the study of a defect in DD-RSH-CAM (on r²SCAN's structures) run on BaSrO2 [R-3m], interstitial oxygen finished: defect's donor level by DD-RSH-CAM, below the conduction-band bottom = 4.32 eV, defect's acceptor level by DD-RSH-CAM, above the valence-band top = 3.69 eV, defect's deepest level by DD-RSH-CAM, from the nearer band edge = 1.69 eV
a hydrogen-like model (on r²SCAN+rVV10's band mass) run on Ag2CdSnSe3S [Cm], germanium substitutional on silver (remark: a hydrogen-like estimate) finished: defect's donor level by DD-RSH-CAM, below the conduction-band bottom = 0.01 eV